DFT results

formula	symmetry	functional	thin-film extinction coefficient (k) at λ = 532 nm	532 nm refractive index (RI) of the film
ferroelectric LiTaO3	R3c	r2SCAN with the gap of HSE06, with independent particles	0.00	2.14